KPbIrH₆ [P3m1, #156], neutral V_K center, pure-element reservoirs, 72-atom supercell by AM05 (remark: doubtful: it includes the strain energy of another functional's geometry) → formation energy 2.52 eV
FeB₂O₄ [C2/c, #15], neutral V_O center (4-fold site), pure-element reservoirs, 28-atom supercell by HSE06 hybrid DFT (remark: not the ground state) → formation energy 6.74 eV
WMoSeTe₃, neutral V_W center in a sheet, pure-element reservoirs, 36-atom supercell by PET-OMat-S (machine-learned potential) → formation energy 2.67 eV
CaPdO₂ [C2/m, #12], neutral V_O center, O-rich conditions by r2SCAN meta-GGA → formation energy 3.56 eV
Ga₄Al₂P₃Sb₃ [Pm, #6], neutral V_P center (site 1 of 3), pure-element reservoirs, 24-atom supercell by r²SCAN+D3(BJ)-ATM → formation energy 3.42 eV
tricalcium silicate (Ca₃SiO₅) [P6₃mc, #186], neutral V_Si center, pure-element reservoirs, 36-atom supercell by r2SCAN meta-GGA (remark: doubtful: the cell isn't fully relaxed) → formation energy 14.62 eV
B1 hafnium carbide, neutral V_C center, C-rich conditions by r2SCAN meta-GGA → formation energy 1.51 eV
MgB2S4 [I4/m], neutral S vacancy, 56-atom cell, from the pure elements by DFT-LDA (remark: doubtful: it includes the strain energy of another functional's geometry) → formation energy 4.01 eV
W3ReS4Se4 [Pmm2], neutral Se-on-W antisite (site 1 of 3), 24-atom cell, from the pure elements by PET-OMat-S (machine-learned potential) (remark: doubtful: it includes the strain energy of another functional's geometry) → formation energy 4.95 eV
Se₂S [P1, #1], neutral Se_S center (site 1 of 2), 36-site supercell, μ_S at the S-rich limit by r²SCAN+D3(BJ) → formation energy 0.06 eV
LaPd2Al3 [P6/mmm], neutral Al vacancy, 36-atom cell, from the pure elements by GGA-PBEsol → formation energy 2.14 eV
PtPd₅As [P4/mmm, #123], neutral As_Pd center (12-fold site), pure-element reservoirs, 28-atom supercell by PET-MAD-S 1.6 (machine-learned potential) → formation energy 0.03 eV
HfTa₄VC₄ [R3̄m, #166], neutral v_Ta center (site 1 of 2), pure-element reservoirs, 40-atom supercell by OFR2 (remark: doubtful: it includes the strain energy of another functional's geometry) → formation energy 5.54 eV
portlandite CaH₂O₂, neutral V_O center, pure-element reservoirs, 45-atom supercell by MACE-MPA-0 (machine-learned potential) → formation energy 4.43 eV
K₄Ag₂SbBi [Amm2, #38], neutral V_K center (site 2 of 2), pure-element reservoirs, 32-atom supercell by r2SCAN meta-GGA → formation energy 1.82 eV
Ba2Zn2B6O13 [P-1], neutral Ba vacancy, site 2i at 0.08 0.45 0.34, Ba-rich by r2SCAN meta-GGA → formation energy 10.21 eV
Fe₉PtPdNi [Amm2, #38], neutral Hᵢ center, pure-element reservoirs, 24-atom supercell by GGA-PBEsol → formation energy -0.12 eV
SrBiCuSe3 [P21/m], neutral Cu vacancy, Cu-rich by r²SCAN+rVV10 → formation energy 0.14 eV
Mo₂NiAl₉ [P1, #1], neutral V_Al center (site 1 of 5), pure-element reservoirs, 36-atom supercell by r2SCAN meta-GGA → formation energy 1.69 eV
AgIn₂AsSe₂ [I4̄m2, #119], neutral V_In center, In-rich conditions by r2SCAN meta-GGA → formation energy 3.17 eV
Pd₆AgBi [P4/mmm, #123], neutral Agᵢ center, pure-element reservoirs, 32-atom supercell by HSE06 hybrid DFT (remark: doubtful: it includes the strain energy of another functional's geometry) → formation energy 4.02 eV
MnFe₃Co₄ [Im3̄m, #229], neutral V_Co center, Co-rich conditions by r2SCAN meta-GGA → formation energy 2.27 eV
InGa3As3Sb [Pm], neutral Sb-on-As antisite (next to 3 Ga and 1 In), 32-atom cell, from the pure elements by HSE06 hybrid DFT (remark: doubtful: it includes the strain energy of another functional's geometry) → formation energy 0.30 eV
FrAsH [C2/m, #12], neutral V_H center, pure-element reservoirs, 36-atom supercell by HSE06 hybrid DFT (remark: doubtful: it includes the strain energy of another functional's geometry) → formation energy 0.53 eV
CaLaRh₂ [P4/mmm, #123], neutral Rh_La center, pure-element reservoirs, 32-atom supercell by r²SCAN+SOC → formation energy 2.87 eV
Mg₂Pt₃Ga [R3̄m, #166], neutral V_Pt center, Pt-rich conditions by r2SCAN meta-GGA → formation energy 2.16 eV
indium monotelluride (InTe), neutral V_Te center in a sheet, 36-site supercell, μ_In at the In-rich limit by HSE06 hybrid DFT (remark: doubtful: it includes the strain energy of another functional's geometry) → formation energy 1.63 eV
BaYAgS₂Se [Cmcm, #63], neutral V_Se center, pure-element reservoirs, 36-atom supercell by GGA-PBEsol → formation energy 2.35 eV
BaMnAl₃ [Pm3̄m, #221], neutral V_Al center, pure-element reservoirs, 40-atom supercell by r2SCAN meta-GGA (remark: doubtful: the cells may be in different spin or electronic states, so their differences needn't come from the stated change) → formation energy 1.11 eV
Au₂Zn₂In [P4/mbm, #127], neutral Au_In center, pure-element reservoirs, 30-atom supercell by r2SCAN meta-GGA → formation energy -0.14 eV
Bi2S3 [P-1], neutral S vacancy (4-fold site), 30-atom cell, S-rich by GGA-PBEsol → formation energy 1.46 eV
Sr₃VN₃ [Cmcm, #63], neutral v_Sr center (site 1 of 2), pure-element reservoirs, 28-atom supercell by HSE06 hybrid DFT → formation energy 2.24 eV